A native Sm interstitial (Smᵢ) in CsSm(CO₃)₂ [No. 15] (in the growth limit that most favours this defect) was studied in r²SCAN with HSE06 band edges (remark: further charges may be stable), where its formation energy for E_F in the middle of the band gap equals 4.96 eV.

A native Ag interstitial (Agᵢ) in 2H-AgAlO₂ (μ_i fixed by the host's decomposition phases) was studied in r²SCAN with HSE06 band edges, where its formation energy for E_F in the middle of the band gap equals 5.07 eV.

Within r²SCAN with HSE06 band edges, a H atom occupying an O lattice site (HO) in C-type Dy₂O₃ (in the growth limit that most favours this defect) is found to have a formation energy for E_F in the middle of the band gap of -1.20 eV.

Ag vacancy in Ag2InGaO4 [P-3m1] (in equilibrium with the phases into which the crystal would decompose) was studied in r²SCAN with HSE06 band edges, where its formation energy for E_F in the middle of the band gap equals 1.52 eV.

Within r²SCAN+rVV10 with HSE06 band edges, interstitial H (Hᵢ) in MgCdZn₂Se₄ [No. 121] (in the growth limit that most favours this defect) is found to have a formation energy for E_F in the middle of the band gap of 1.79 eV.

Within r²SCAN with HSE06 band edges, interstitial H (Hᵢ) in high-temperature monoclinic BiPO₄ (in the growth limit that most favours this defect) is found to have a formation energy for E_F in the middle of the band gap of 0.84 eV.

Within r²SCAN+rVV10 with HSE06 band edges, interstitial Te in tetradymite (Bi2Te2S) [R-3m] (in the growth that favours it most) (remark: further charges may be stable) is found to have a formation energy for E_F in the middle of the band gap of 1.81 eV.

An As atom occupying a Ge lattice site (AsGe) in alpha-quartz GeO₂ [No. 152] (in the growth limit that most favours this defect) was studied in r²SCAN with HSE06 band edges, where its formation energy for E_F in the middle of the band gap equals -0.30 eV.